compound	space group	system	theory	remark	result
Rh5Y4Sr	P4/mmm, no. 123	-	r²SCAN	-	unscreened plasma energy of free electrons 4.60 eV; least unscreened plasma energy over polarisations 4.47 eV; lowest plasmon 11.17 eV; plasmonic quality −ε1/ε2 at 633 nm 0.40; sunlight absorbed by an opaque piece 40 %; daylight through a 10 nm film 44 %
AlGa3La3	P-1, no. 2	neutral Al antisite on the Ga site (next to 1 Al and 1 Ga), 28-atom host supercell	r²SCAN	-	mean outward shift of the defect site's first shell of neighbours 0.018 Å; largest shift of a host atom 0.039 Å
Cs2NiCl5	I4mm	(100) surface, 14.4 Å film	GGA-PBEsol	-	surface electron affinity 5.59 eV
BaHOCl	Pnma	(010) surface, 4.8 Å film	HSE12	-	calculated smallest direct gap 6.173 eV
BeK4As2	R-3m, no. 166	-	r2SCAN+rVV10	-	bulk modulus 18 GPa
IrK2RbH6	Fm-3m, no. 225	-	r²SCAN	-	energy above hull 17 meV/atom; cohesive energy 2.80 eV/atom; density 3.92 g/cm³; formation energy with spin-orbit coupling -0.443 eV/atom
MgCa4O5	R-3m, no. 166	-	r2SCAN+U	-	density 3.42 g/cm³
K2BaOsO5	Immm	-	r²SCAN	-	sizes of spin moments (with spin-orbit coupling, Os) 0.69 μB
V3S4	C2/m	neutral S vacancy, site 4i at 0.12 0 0.45, S-rich	r²SCAN	-	unrelaxed formation energy 3.87 eV; change of net moment 1.9 μB
LuCsS2	R-3m, no. 166	temperature: 300 K	r2SCAN+rVV10	-	lattice thermal conductivity (a) 4.9 W/(m K); lattice thermal conductivity (b) 4.9 W/(m K); lattice thermal conductivity (c) 3.1 W/(m K)
GaIn2Ru2	P4/mbm, no. 127	-	r²SCAN	-	reflectance (450 nm) 35 %; reflectance (550 nm) 44 %; reflectance (633 nm) 42 %; reflectance (650 nm) 42 %
CuAlS2 (101) with a CsS (011) overlayer	-	-	r2SCAN+rVV10	-	work of separation 0.77 J/m²; shortest distance across 2.36 Å; interface dipole -3.89 eV
indium monoxide	I4/mmm, no. 139	-	LAK	-	calculated smallest direct gap 1.260 eV
CuRhBa2N	P4/mmm, no. 123	-	r2SCAN+rVV10	-	width of hyperbolic range 0.00 eV; mean interband ε2 from 800 to 2500 nm 11
AsO	C2/c	at 3 GPa	rev-vdW-DF2	-	mean electron mass 0.73 m_e
2H-MoS2	P63/mmc	vacancy of Mo next to a vacancy of S	HSE	-	binding energy (positive if they attract) (Fermi level at the valence band's top) 2.24 eV; binding energy (positive if they attract) (between neutral defects) 2.24 eV
YGeS	P4/nmm, no. 129	-	HSE	-	density of states within about 0.2 eV of the Fermi level 0.262 states/eV per atom
Bi2Sr3Se6	R-3m, no. 166	-	r2SCAN+rVV10	-	rms displacement at 298 K (Sr, c) 0.101 Å; rms displacement at 298 K (Sr, perpendicular to c) 0.093 Å; rms displacement at 298 K (Bi, c) 0.122 Å; rms displacement at 298 K (Bi, perpendicular to c) 0.114 Å; rms displacement at 298 K (Se, c) 0.105 Å; rms displacement at 298 K (Se, perpendicular to c) 0.099 Å
FeMoV6	P4/mmm, no. 123	neutral vacancy on the Mo sublattice, 32-atom simulation cell, with respect to the elemental phases	MACE-MPA-0 (machine-learned potential)	-	defect formation energy 3.27 eV
CuGa2/4H-SiC (0001) interface	-	-	r2SCAN with HSE06 band edges	this method failed its lab check	electron barrier 1.46 eV; hole barrier 1.68 eV
TiTeSe	P3m1, no. 156	-	r2SCAN+rVV10	-	bulk modulus 33 GPa
La4CS3	P2/c, no. 13	-	r2SCAN+rVV10	-	net moment 0.00 μB/atom
MgTlCs2Cl5	Immm, no. 71	-	r2SCAN+rVV10 shifted to the HSE06 gap	-	refractive index at long wavelengths 1.72; electronic permittivity 2.97; refractive index at 589 nm 1.75; birefringence at long wavelengths 0.017; birefringence at 589 nm 0.020; Abbe number 37
Tm2OS2	P21/c, no. 14	temperature: 300 K	r²SCAN	-	median free path (heat carriers) 44 nm; median speed (heat carriers) 2.2 km/s; median lifetime (heat carriers) 17 ps
NbYCa2O6	P21/c, no. 14	-	r²SCAN	-	energy above hull 10 meV/atom; cohesive energy 6.57 eV/atom; density 4.55 g/cm³
Ge2SeS	P21/m, no. 11	vacancy on the Ge sublattice, Wyckoff position 2e at (0.11, 0.25, 0.37)	r2SCAN+rVV10 with HSE06 band edges	-	transition level above valence band (0/-1) 0.15 eV; transition level below conduction band (0/-1) 1.39 eV; transition level above valence band (-1/-2) 0.22 eV; transition level below conduction band (-1/-2) 1.32 eV
Ti2WSi6	C222	-	r²SCAN	-	field gradient Vzz (Ti) -1.95 ×10²¹ V/m²; field gradient's asymmetry (Ti) 0.76; quadrupole coupling size (Ti) 11.6 MHz; highest NQR line (Ti) 2.34 MHz; field gradient Vzz (W) 5.69 ×10²¹ V/m²; field gradient's asymmetry (W) 0.07
InZn4Rh5	P4/mmm, no. 123	-	r²SCAN	-	wavelength (dip in reflectance) 700 nm; reflectance (dip in reflectance) 50 %
OsRu2Re3B9	P63mc, no. 186	-	Meep, on r2SCAN	-	wire-grid extinction ratio at 248 nm 39.4 dB; wire-grid transmittance at 248 nm 41 %
Sn2H2Cl4	P21/c	-	B3PW91	-	calculated smallest direct gap 4.702 eV
TaCo4Pd	F-43m	-	r²SCAN	-	interband ε2 (3 eV) 18; interband ε2 (5 eV) 9.5
BeNa2B2O5	C2/c, no. 15	interstitial Be	r2SCAN with HSE06 band edges	-	transition level above valence band (+2/0) 4.52 eV; transition level below conduction band (+2/0) 2.24 eV; transition level above valence band (0/-1) 6.53 eV; transition level below conduction band (0/-1) 0.23 eV